First-principles data

DFT (PBEsol) run on TaPd3 (space group Pmmn, #59) finished: volume of the unit cell = 119.6 Å³, number of formula units Z = 2
r2SCAN meta-GGA run on MgMnSi2 (space group Pnma) finished: volume of the unit cell (16 atoms) = 229.9 Å³
r2SCAN meta-GGA run on MgAuIn2 (space group Cmcm, #63) finished: volume of the unit cell = 350.4 Å³, number of atoms in the cell = 16, volume per atom = 21.90 Å³
r2SCAN meta-GGA run on Tl3Mn2ScSe6 (space group C2/m, #12) finished: volume of the unit cell = 592.1 Å³, number of atoms in the cell = 24